Within r2SCAN+rVV10, Cd4Te3Se (space group Pmn21) is found to have an incompressibility of 45 GPa.
S$_2$Zr (space group R$\bar{3}$m) (under biaxial strain of -0.5% in the (0001) plane) was studied in r2SCAN+D3(BJ), where its lowest zone-centre optic mode frequency (negative when imaginary) equals 20.72 cm-1.
Within r2SCAN shifted to the HSE06 gap, AgCl$_6$V (space group R$\bar{3}$) is found to have a RI at 589 nm (polarization ⊥ c) of 2.26 and a refractive index along the c axis at 589 nm of 1.75.
HLaS (space group P$\bar{6}$m2) (under 12 GPa pressure) was studied in PBEsol+D3(BJ), where its hole effective mass (harmonic mean over directions) equals 0.359 m_0.
Within r2SCAN+SOC, electrons in Ca$_3$Sb$_4$Sr$_2$ (space group P2$_1$/c) (remark: The undoped crystal's own electrons and holes change the coefficient by 10 μV/K or more up to 10¹⁸ per cm³ at 300 K, up to 10²⁰ at 600 K and up to 10²⁰ at 900 K, and the second set's often at heavier doping and lower temperature too. Those values hang on the gap, and on giving electrons and holes the same relaxation time. r2SCAN usually makes a gap too narrow. HSE06 gives these bands a gap of 0.52 eV) is found to have a peak thermoelectric power factor per relaxation time at 300 K of 44 ×10¹⁰ W/(m K² s), a peak thermoelectric power factor per relaxation time at 600 K of 60 ×10¹⁰ W/(m K² s) and a peak thermoelectric power factor per relaxation time at 900 K of 63 ×10¹⁰ W/(m K² s).
ordered Rb$_{0.5}$Na$_{0.5}$GaH$_4$ (space group R$\bar{3}$) was studied in r²SCAN, where its first-neighbor distance r(Ga–H) equals 1.58 angstrom, its first-neighbor distance r(Na–H) equals 2.32 angstrom and its first-neighbor distance r(Rb–H) equals 3.02 angstrom.
MnSi$_2$TiY$_2$ (space group P$\bar{4}$m2) was studied in r²SCAN, where its DOS at the Fermi level equals 0.44 per eV per atom.
L12 FePd3 (space group Pm-3m) (at 2.5 GPa) was studied in GGA-PBEsol (remark: doubtful), where its mean Fermi speed equals 2.744 10⁵ m/s.
Within r2SCAN+rVV10, In$_2$S$_5$Sn$_2$ (space group C2/m) is found to have a crystal density of 4.58 g/cc, an E$_{compound}$ − E$_{competing}$ phases of 47 meV atom⁻¹ and a cohesive energy of 3.68 eV/atom.
Within r2SCAN+U, CaGe$_2$NiO$_6$ (space group P2$_1$/c) is found to have a c-axis hole effective mass of 2.5 m_0.
double perovskite Ca$_3$O$_6$Re was studied in r²SCAN, where its Pugh ratio (K/G) equals 2.08, its compressional wave velocity equals 6.36 km/s, its transverse elastic wave velocity v$_t$ equals 3.44 km/s, its average acoustic velocity equals 3.84 km/s, its Debye temp. equals 489 K and its κ$_{min}$ equals 1.3 W/(m K).
Within HSE, a N–Al defect pair (N$_{\mathrm{O}}$–Al$_{\mathrm{Sn}}$) in tetragonal rutile O$_2$Sn (remark: Al_Sn–N_O(+3) has rearranged away from the named sites) is found to have an association energy for E$_F$ at midgap (positive if bound) of 1.43 eV.
amorphous Ge20As19Te61 was studied in r2SCAN with HSE06's shift (remark: a learned potential made the glass), where its index of refraction (n) for 1550 nm light equals 4.453.
CsPbSe$_3$ (space group P$\bar{1}$) was studied in GGA-PBEsol, where its lowest zone-centre optic mode frequency (negative when imaginary) equals 27.40 cm-1.
rock-salt PbTe (space group Fm$\bar{3}$m) was studied in r2SCAN+rVV10, where its electron effective mass m* equals 0.19 m_0. Measurements on PbTe (Fm-3m) find an electron mass of 0.21 m_e (halite, density-of-states).
Within r2SCAN+D3(BJ), a neutral Cd-on-Cl antisite (Cd$_{\mathrm{Cl}}$) in CdCl$_6$CsSc (space group P312) (supercell of 27 atoms) is found to have a calculated maximum gap around the Fermi energy of 1.673 eV and a calculated gap between the highest occupied and lowest unoccupied levels of 0.835 eV.